First-principles data

Q: What does HSE06 give for a tetragonal Sc$_4$SrZn$_5$(110) slab (space group P4/mmm) (4.8 Å film)?
A: The electronic density of states near the Fermi level (within about 0.2 eV) is 0.757 states/eV per atom.

Task: estimate the r²SCAN result for monoclinic Al$_2$NbPt$_8$ (space group C2/m).
Answer: Drude plasma frequency 2.99 eV, Fermi-surface rms average of v$_F$ 2.92 ×10⁵ m/s, figure of merit ρ$_{0λ}$ 18.0 ×10⁻¹⁶ Ω m², lowest plasma frequency ω$_p$ 2.43 eV, maximum Drude plasma frequency 3.29 eV and product of resistivity and electron mean free path along the most favourable axis 15.2 ×10⁻¹⁶ Ω m²

Q: What does SevenNet-0 (machine-learned potential) give for Cs2AuI (space group R-3m)?
A: The minimum optical phonon frequency ω$_{min}$ at the Γ point (imaginary modes negative) is 31.07 1/cm.

Task: estimate the r²SCAN result for tetragonal Fe$_6$Mn$_2$Zr (space group I4$_1$/amd).
Answer: maximum local magnetic moment 3.69 μB, μ_0M_s 1.96 T, absolute spin polarisation at the Fermi level 45 % and energy by which FM order is favored over the best competing order 23 meV per magnetic atom

Task: estimate the r2SCAN + SOC result for conduction electrons in triclinic Br$_2$Ca$_3$O$_4$Si (space group P-1).
Answer: 300 K Seebeck coefficient when doped to 1e+18 carriers per cubic centimeter -378 uV/K, 300 K Seebeck coefficient when doped to 1e+19 carriers per cubic centimeter -190 uV/K and 300 K Seebeck coefficient when doped to 1e+20 carriers per cubic centimeter -59 uV/K

Task: estimate the r2SCAN+U result for CsMoP2O7 (space group P21/c).
Answer: relative change in magnetic moment per unit volumetric strain, (dM/M)/(dV/V) 0.02 and hydrostatic bulk modulus 59.5 GPa

Q: What does HSE06+BSE give for rhombohedral Mg$_2$O$_8$P$_2$Sr (space group R-3) (on the lattice of SrMg2As2O8)?
A: The ground-state direct-exciton binding energy is 0.957 eV and the n at 589 nm including e–h interaction is 1.669.

Q: What does r²SCAN give for orthorhombic Ag$_2$Ga$_2$Y$_5$ (space group Cmce)?
A: The interband contribution to ε$_2$ at 3 eV is 8.6 and the interband contribution to ε$_2$ at 5 eV is 6.9.

Q: What does r²SCAN give for Rh5Ga4Sn (space group P4/mmm)?
A: The unscreened intraband plasma energy is 4.16 eV, the lowest principal unscreened plasma frequency is 4.10 eV, the lowest plasmon energy is 19.30 eV, the solar energy absorption of an opaque layer is 45 %, the T$_{vis}$ of a 10 nm film is 27 % and the spectral width of the hyperbolic regime is 0.00 eV.

Task: estimate the r2SCAN+rVV10 result for orthorhombic AsK (space group P2$_1$2$_1$2$_1$).
Answer: electron density-of-states effective mass 0.62 m₀, effective density of states for electrons at T = 300 K 1.2e+19 cm^-3, CB1–CB2 separation 0.41 eV, effective mass of a hole (m*$_h$) 1.0 m₀, hole density-of-states effective mass 1.7 m₀ and valence-band effective DOS at 300 K 5.3e+19 cm^-3

Q: What does HSE06 give for trigonal CrF$_6$MnNa (space group P321)?
A: The calculated smallest direct band-gap energy E$_g$,dir is 5.20 eV.

Q: What does DSH give for cubic FNa$_3$Te (space group Pm-3m)?
A: The calculated direct gap E$_g$,dir is 4.343 eV.